DFT results

r²SCAN run on amorphous 43.9SiO2·15.6Al2O3·28.9MgO·11.6ZrO2 (remark: a learned potential made the glass) finished: static k value = 7.838
r²SCAN run on amorphous 69Ta2O5·31Al2O3 (remark: a learned potential made the glass) finished: static k value = 14.633
r²SCAN run on amorphous Si43N29H28 (at.%, 2.331 g/cc) (remark: a learned potential made the glass) finished: static k value = 9.350
r²SCAN run on amorphous 73HfO2·12.4Al2O3·14.6SiO2 (remark: a learned potential made the glass) finished: static k value = 14.801
r²SCAN run on amorphous 49.3In2O3·26.9ZnO·23.9WO3 (remark: a learned potential made the glass) finished: static k value = 16.737
r²SCAN run on amorphous 57.8TiO2·35.3ZrO2·7Ta2O5 (remark: a learned potential made the glass) finished: static k value = 26.012
r²SCAN run on amorphous Al0.66Si0.28Hf0.06O1.094N0.384 (remark: a learned potential made the glass) finished: static k value = 8.686
r²SCAN run on amorphous 77.3ZrO2·19.6SrO·3.1La2O3 (remark: a learned potential made the glass) finished: static k value = 19.937
r²SCAN run on amorphous Hf0.54Si0.35Sr0.11O0.887N0.669 (remark: a learned potential made the glass) finished: static k value = 15.5
r²SCAN run on amorphous Si39Al26B18Ca17 oxide (remark: a learned potential made the glass) finished: static k value = 6.04
r²SCAN run on amorphous 47.7La2O3·34.4SiO2·8.6Al2O3·9.4ZrO2 (remark: a learned potential made the glass) finished: static k value = 18.496
r²SCAN run on amorphous Al0.75Si0.25O1.243N0.255 (remark: a learned potential made the glass) finished: static k value = 8.417
r²SCAN run on amorphous 58Ta2O5·42Al2O3 (remark: a learned potential made the glass) finished: static k value = 12.340
r²SCAN run on amorphous La18.18Hf18.18O63.64 (at.%) (remark: a learned potential made the glass) finished: static permittivity relative to vacuum, εr(ω → 0) = 21.95, high-frequency relative permittivity = 4.19
r²SCAN run on amorphous Ge38Te15S47 (remark: a learned potential made the glass) finished: static k value = 11.696
r²SCAN run on amorphous Ge31Sb30Se34S5 (remark: a learned potential made the glass) finished: static k value = 23.569
r²SCAN run on amorphous 88.7Al2O3·11.3TeO2 (remark: a learned potential made the glass) finished: static k value = 9.524
r²SCAN run on amorphous Si11Se81Te8 (remark: a learned potential made the glass) finished: static k value = 8.714
r²SCAN run on amorphous Hf60Sc30Al10 oxynitride with 31% N (remark: a learned potential made the glass) finished: static k value = 20.836
r²SCAN run on amorphous 47.1In2O3·45.6ZnO·7.4WO3 (remark: a learned potential made the glass) finished: static k value = 15.772
r²SCAN run on amorphous Si87N13 (at.%, 2.263 g/cc) (remark: a learned potential made the glass) finished: static k value = 15.086
r²SCAN run on amorphous 37B2O3·32Li2O·31Al2O3 (remark: a learned potential made the glass) finished: static k value = 6.308
r²SCAN run on amorphous (HfO2)0.68(SiO2)0.19(ZrO2)0.13 (remark: a learned potential made the glass) finished: static k value = 15.5
r²SCAN run on amorphous 83SnO2·11.1Al2O3·5.8Ga2O3 (remark: a learned potential made the glass) finished: static k value = 14.151
r²SCAN run on amorphous Zn69Hf26Si5 oxide (remark: a learned potential made the glass) finished: static k value = 14.707
r²SCAN run on amorphous Zr84Ti16 oxide (remark: a learned potential made the glass) finished: static k value = 24.721
r²SCAN run on amorphous Ge19As32Te21S28 (remark: a learned potential made the glass) finished: static k value = 14.701
r²SCAN run on amorphous (HfO2)0.7(SiO2)0.3 (remark: a learned potential made the glass) finished: static k value = 13.720
r²SCAN run on amorphous 62.8HfO2·18.8ZrO2·13.6SiO2·4.7Y2O3 (remark: a learned potential made the glass) finished: static k value = 16.821
r²SCAN run on amorphous 22B2O3·41.5GeO2·36.6SiO2 (remark: a learned potential made the glass) finished: static k value = 4.365
r²SCAN run on amorphous Ge39Se53S8 (remark: a learned potential made the glass) finished: static k value = 12.472
r²SCAN run on amorphous 43HfO2·24ZrO2·19MgO·14SiO2 (remark: a learned potential made the glass) finished: static k value = 16.1